crystal & space group & functional & N(E$_{F}$) [per eV per atom] \\
\hline
tetragonal Ti$_{3}$NbIn$_{2}$ & #123 & r2SCAN & 0.55 \\
Rh4CuGa5 & P4/mmm & r2SCAN & 0.26 \\
tetragonal Ru$_{2}$AlSn & #123 & r2SCAN & 0.32 \\
V4Mo2Al3 & C2/m & r2SCAN & 0.76 \\